Calculated properties

Calculations on OsCl4 [Cmmm] (+1% biaxial strain in the (001) plane) with HSE06+D3 yield an average volume per atom of 25.7 Å³/atom.
With r²SCAN, we obtain for CuAu [C2/m] a Cu 3d partial density of states at the Fermi level per eV per Cu atom of 0.093 and an Au 5d partial density of states at the Fermi level per eV per Au atom of 0.068.
Calculations on a sheet of GeP (two layers, parallel, P over P) with rVV10 yield a bilayer binding energy of 0.233 J m-2.
With r²SCAN+rVV10, we obtain for SrAg2PbCl8 [P-1] an average QTAIM atomic volume of Ag of 18.8 Å^3, an average QTAIM atomic volume of Sr of 18.6 Å^3, an average QTAIM atomic volume of Pb of 23.4 Å^3 and an average QTAIM atomic volume of Cl of 28.9 Å^3.